Calculated properties

Task: estimate the Meep, on r2SCAN result for AlGaMg (Pnma) (gap: HSE06, wavelength: 193, period: 100, width: 30, height: 300).
Answer: polarization extinction ratio (PER) of the wire grid at 193 nm 7.2 dB and TM transmittance of the wire-grid polarizer at 193 nm 22 %

Q: What does Meep, on r2SCAN give for CuSc2Si2 (P4/mbm)?
A: The polarization extinction ratio (PER) of the wire grid at 193 nm is 20.9 dB and the TM transmittance of the wire-grid polarizer at 193 nm is 33 %.

Q: What does Meep, on r2SCAN+U with the gap of HSE06 give for TiCu2O4 (Imma)?
A: The polarization extinction ratio (PER) of the wire grid at 193 nm is 23.9 dB and the TM transmittance of the wire-grid polarizer at 193 nm is 33 %.

Q: What does Meep, on r2SCAN with the gap of HSE06 give for MgAg2Te2 (R-3m)?
A: The polarization extinction ratio (PER) of the wire grid at 193 nm is 21.2 dB and the TM transmittance of the wire-grid polarizer at 193 nm is 32 %.